1. ZrS (space group P4/nmm): DFT-r2SCAN unit-cell volume (4 atoms) 72.02 Å³
2. orthorhombic GeSe: DFT (LDA) (remark: doubtful: it relaxed to a cell whose proportions differ from the given one's by over 8%) unit-cell volume (Z = 4) 170.9 Å³
3. MoTi4C5 (space group R-3m): GFN1-xTB (tight binding) unit-cell volume (hexagonal axes, 30 atoms) 297.9 Å³
4. Cu3YSe3 (space group R-3): DFT-r2SCAN unit-cell volume (hexagonal axes, Z = 6) 829.1 Å³, volume per atom 19.74 Å³
5. CsCl-type LiAu (space group Pm-3m): DFT-PBE unit-cell volume 30.35 Å³, number of formula units Z 1
6. Mn2CuTlTe4 (space group Imma): r2SCAN+rVV10 unit-cell volume 861.1 Å³, number of atoms in the cell 32
7. Fe4EuKAs4 (space group P4/mmm): PBE+U unit-cell volume (Z = 1) 195.6 Å³
8. In2Ba3N4 (space group C2/c): DFT-r2SCAN unit-cell volume (36 atoms) 725.8 Å³, volume per atom 20.16 Å³
9. NiRb2F6 (space group Fm-3m): DFT-PBEsol unit-cell volume 592.1 Å³, number of atoms in the cell 36
10. Al3Ga4NAs6 (space group R3m): SevenNet-l3i5+D3(BJ) (machine-learned potential) unit-cell volume (hexagonal axes, 42 atoms) 881.0 Å³
11. orthorhombic Al6Mn: DFT-r2SCAN unit-cell volume (Z = 4) 425.0 Å³
12. SnPdMgLi (space group F-43m): DFT (LDA) unit-cell volume (Z = 4) 256.3 Å³
13. TiCa2O4 (space group Pbam): vdW-DF-cx unit-cell volume 168.7 Å³, number of atoms in the cell 14
14. In2YRbI6 (space group R3): DFT-r2SCAN unit-cell volume (hexagonal axes) 1449 Å³, number of formula units Z 3
15. La6Sn2ON (space group Fm-3m): HSE12s unit-cell volume (40 atoms) 1047 Å³
16. Zn3V2O8 (space group R-3m): DFT-HSE06 unit-cell volume (hexagonal axes) 434.7 Å³, number of formula units Z 3
17. Ca4AsSe2I (space group P2/m): r2SCAN+rVV10 unit-cell volume (Z = 1) 221.5 Å³, volume per atom 27.69 Å³
18. Ag8Ge (space group I4/mmm): SevenNet-0 (machine-learned potential) unit-cell volume 325.1 Å³, number of atoms in the cell 18, volume per atom 18.06 Å³
19. beta-MgCl2 (space group P-3m1): r2SCAN+rVV10 unit-cell volume (Z = 1) 66.23 Å³
20. WSSe (space group P-3m1): SevenNet-l3i5+D3(BJ) (machine-learned potential) unit-cell volume 109.5 Å³, number of atoms in the cell 6
21. ZrTe2 (space group Cmc2_1): rVV10 unit-cell volume 383.3 Å³, number of formula units Z 4
22. rock-salt NbC: WC unit-cell volume 88.99 Å³, number of atoms in the cell 8, volume per atom 11.12 Å³
23. FeScGe (space group P-62m): PET-OMat-S (machine-learned potential) unit-cell volume 143.9 Å³, number of atoms in the cell 9, volume per atom 15.99 Å³
24. GeSb2Se2Te2 (space group Imm2): DFT-PBEsol unit-cell volume 397.1 Å³, number of formula units Z 2
25. theta-TaN: DFT-PBEsol unit-cell volume 21.30 Å³, number of formula units Z 1
26. Bi2O2ClI (space group P4mm): DFT-PBEsol unit-cell volume 128.9 Å³, number of atoms in the cell 6, volume per atom 21.49 Å³
27. Cd2MgCaBa2N2As2 (space group Cm): DFT-r2SCAN unit-cell volume (Z = 2) 442.8 Å³
28. Bi2Mg2Ba (space group P-3m1): DFT-r2SCAN unit-cell volume (5 atoms) 171.6 Å³, volume per atom 34.31 Å³
29. TiHfGe2Si2 (space group F222): DFT-PBE unit-cell volume 389.3 Å³, number of atoms in the cell 24, volume per atom 16.22 Å³
30. PuRb2O3 (space group C2/m): DFT-r2SCAN unit-cell volume (Z = 4) 452.9 Å³, volume per atom 18.87 Å³
31. SnCoCu2S4 (space group Fmm2): DFT-PBEsol unit-cell volume 598.3 Å³, number of formula units Z 4
32. cubic Ba2BiTaO6 (space group Fm-3m): DFT-r2SCAN unit-cell volume 637.3 Å³, number of atoms in the cell 40